## tetragonal Pt3Ru (I4/mmm, #139)
DFT-PBEsol results
cell volume V (Z = 2): 116.6 Å³
volume per atom: 14.57 Å³

## trigonal MnNa2O6Te (P-31c, #163)
r²SCAN+rVV10 results
cell volume V: 234.2 Å³
number of atoms in the cell: 20

## cubic GdRhTe (F-43m, #216)
DFT-r2SCAN results
cell volume V: 280.2 Å³
number of formula units Z: 4

## orthorhombic PdSi2Ti (Pmmm, #47)
DFT-PBEsol results
cell volume V: 55.33 Å³
number of formula units Z: 1
volume per atom: 13.83 Å³

## TaTiGe (I4/mmm)
DFT-HSE06 results
cell volume V: 193.2 Å³
number of atoms in the cell: 12

## tetragonal CoO6Pb2Ta (I4mm, #107)
DFT-r2SCAN results
cell volume V: 274.2 Å³
number of atoms in the cell: 20

## orthorhombic Al2SSe2 (Imm2, #44)
DFT-PBEsol results
cell volume V: 236.5 Å³
number of formula units Z: 2

## BaCo4S4 (I4/m)
DFT-r2SCAN results
cell volume V: 307.1 Å³
number of formula units Z: 2

## orthorhombic GeHf (Cmcm, #63)
DFT-r2SCAN results
cell volume V: 144.6 Å³
number of atoms in the cell: 8
volume per atom: 18.07 Å³

## orthorhombic Cu2GeS2Se2Zn (Pmn21, #31)
DFT-r2SCAN results
cell volume V: 321.6 Å³
number of atoms in the cell: 16

## tetragonal O8SiSn3 (P-4m2, #115)
MACE-MPA-0 (machine-learned potential) results
cell volume V: 313.5 Å³
number of atoms in the cell: 12

## MnFeCoSn (F-43m)
DFT-PBEsol results
cell volume V (16 atoms): 204.1 Å³

## orthorhombic CoPtSi2 (Pmc21, #26)
PET-OMat-S (machine-learned potential) results
cell volume V (Z = 2): 107.6 Å³
volume per atom: 13.46 Å³

## hexagonal BiS2 (P63/mmc, #194)
PBE+D3(BJ) results
cell volume V: 142.1 Å³
number of atoms in the cell: 6

## trigonal MoNaNpO6 (P-31c, #163)
DFT-r2SCAN results
cell volume V: 251.8 Å³
number of atoms in the cell: 18

## monoclinic MoV2WZr2 (C2/m, #12)
DFT-r2SCAN results
cell volume V: 208.6 Å³
number of formula units Z: 2

## monoclinic VO2(OH)·H2O (Pc, #7)
r²SCAN+rVV10 results
cell volume V: 132.8 Å³
number of atoms in the cell: 16
volume per atom: 8.300 Å³

## orthorhombic CS2Sc3 (Immm, #71)
DFT-r2SCAN results
cell volume V: 193.1 Å³
number of formula units Z: 2
volume per atom: 16.09 Å³

## orthorhombic Al2CoZr (Cmcm, #63)
DFT-r2SCAN results
cell volume V: 248.8 Å³
number of formula units Z: 4

## alpha-CaF2
RPBE results
cell volume V (12 atoms): 175.9 Å³
volume per atom: 14.66 Å³

## celestine (O4SSr)
RPBE results
cell volume V (24 atoms): 342.0 Å³

## orthorhombic Mn3Ti3V2 (Immm, #71)
DFT-r2SCAN results
cell volume V (Z = 2): 217.9 Å³

## cubic Cu3Ge4NaO12 (Im-3, #204)
DFT-r2SCAN results
cell volume V (40 atoms): 369.2 Å³

## triclinic Br3Ti (P-1, #2)
r²SCAN+U+rVV10 results
cell volume V: 229.2 Å³
number of atoms in the cell: 8
volume per atom: 28.65 Å³

## Hf2GeO6 (Immm)
PET-OMAD-S (machine-learned potential) results
cell volume V (Z = 2): 182.1 Å³

## φ-AgIn2
r²SCAN+SOC results
cell volume V: 268.4 Å³
number of formula units Z: 4

## hexagonal BNb (P63/mmc, #194)
DFT-r2SCAN results
cell volume V: 94.96 Å³
number of atoms in the cell: 8
volume per atom: 11.87 Å³

## MoPt2-type Pt2W
AM05 results
cell volume V: 89.20 Å³
number of atoms in the cell: 6

## Zr2TaNbN4 (Pmm2)
DFT-PBEsol results
cell volume V: 88.34 Å³
number of atoms in the cell: 8
volume per atom: 11.04 Å³

## Pb3SeO4I2 (Amm2)
r²SCAN+rVV10 results
cell volume V: 432.1 Å³
number of formula units Z: 2

## orthorhombic Ru6SbZr5 (Immm, #71)
DFT-r2SCAN results
cell volume V (24 atoms): 411.1 Å³

## zinc-blende CdS (F-43m)
AFQMC results
cell volume V: 199.3 Å³
number of atoms in the cell: 8